hybrid DFT (HSE06) predicts that Ta at the Hf position in melt-quenched amorphous HfSiO₄ (mean over sites) (remark: this method missed its lab check; a learned potential made the glass; only 3 of 6 sites gave a value) has a vertical (Franck–Condon) +1 → 0 transition level above the VBM of 5.47 eV and a vertical CTL (+1 → 0) depth from the CBM of 0.47 eV. hybrid DFT (HSE06) predicts that O vacancy in amorphous LaAlO3 (mean over sites) (remark: this method missed its lab check; a learned potential made the glass; only 3 of 6 sites gave a value) has a vertical (Franck–Condon) -2 → -1 transition level above the VBM of 4.00 eV and a vertical CTL (-2 → -1) depth from the CBM of 1.20 eV. hybrid DFT (HSE06) predicts that electrons trapped by the film itself in amorphous La2Hf2O7 (mean over sites) (remark: this method missed its lab check; a learned potential made the glass) has a vertical (Franck–Condon) -1 → 0 transition level above the VBM of 3.46 eV, a vertical CTL (-1 → 0) depth from the CBM of 1.87 eV, a vertical (Franck–Condon) -2 → -1 transition level above the VBM of 3.69 eV and a vertical CTL (-2 → -1) depth from the CBM of 1.64 eV. hybrid DFT (HSE06) gives Fe on Al's site in amorphous AlN (mean over sites) (remark: this method missed its lab check in oxides; a learned potential made the glass; only 2 of 6 sites gave a value) a vertical (Franck–Condon) -1 → -2 transition level above the VBM of 4.26 eV and a vertical CTL (-1 → -2) depth from the CBM of -0.74 eV. hybrid DFT (HSE06) gives Si at the Sc position in melt-quenched amorphous Sc₂O₃ (mean over sites) (remark: this method missed its lab check; a learned potential made the glass) a vertical (Franck–Condon) -1 → 0 transition level above the VBM of 2.10 eV and a vertical CTL (-1 → 0) depth from the CBM of 3.39 eV. hybrid DFT (HSE06) gives Sn on Si's site in amorphous La2Si2O7 (mean over sites) (remark: this method missed its lab check; a learned potential made the glass; only 3 of 6 sites gave a value) a vertical (Franck–Condon) +1 → 0 transition level above the VBM of 2.89 eV and a vertical CTL (+1 → 0) depth from the CBM of 2.97 eV. hybrid DFT (HSE06) predicts that Cd on Ta's site in amorphous Ta2O5 (mean over sites) (remark: this method missed its lab check; a learned potential made the glass) has a vertical (Franck–Condon) -2 → -3 transition level above the VBM of 3.41 eV and a vertical CTL (-2 → -3) depth from the CBM of 1.48 eV. hybrid DFT (HSE06) gives Fe at the Zr position in melt-quenched amorphous ZrO₂ (mean over sites) (remark: this method missed its lab check; a learned potential made the glass; only 2 of 6 sites gave a value) a vertical (Franck–Condon) 0 → +1 transition level above the VBM of -0.15 eV and a vertical CTL (0 → +1) depth from the CBM of 5.21 eV. hybrid DFT (HSE06) gives As at the O position in melt-quenched amorphous SiO₂ (mean over sites) (remark: this method missed its lab check; a learned potential made the glass; HSE06 spreads holes too much in silica) a vertical (Franck–Condon) -1 → 0 transition level above the VBM of 4.07 eV and a vertical CTL (-1 → 0) depth from the CBM of 3.42 eV. hybrid DFT (HSE06) gives Sr at the La position in melt-quenched amorphous La₂O₃ (mean over sites) (remark: this method missed its lab check; a learned potential made the glass; only 1 of 6 sites gave a value) a vertical (Franck–Condon) -1 → 0 transition level above the VBM of -0.15 eV and a vertical CTL (-1 → 0) depth from the CBM of 4.82 eV. hybrid DFT (HSE06) gives Ag at the Nb position in melt-quenched amorphous Nb₂O₅ (mean over sites) (remark: this method missed its lab check; a learned potential made the glass) a vertical (Franck–Condon) 0 → -1 transition level above the VBM of 2.87 eV, a vertical CTL (0 → -1) depth from the CBM of 1.41 eV, a vertical (Franck–Condon) -1 → 0 transition level above the VBM of 0.51 eV, a vertical CTL (-1 → 0) depth from the CBM of 3.80 eV, a vertical (Franck–Condon) -1 → -2 transition level above the VBM of 3.66 eV and a vertical CTL (-1 → -2) depth from the CBM of 0.65 eV.